Calculated properties

Formula & Symmetry & Method & Average volume per atom [Å3/atom] \\
\hline
Ce2Rh2Ga & P-1 & r2SCAN & 20 \\